DFT results

[LDA] Fe3NiAs4 (Pm), compare: elements: volume in the local-density approximation = 12.62 Å3/atom, LDA-calculated formation enthalpy ΔHf at 0 K = -0.334 eV/atom, maximum local magnetic moment (LDA) = 0.00 Bohr magnetons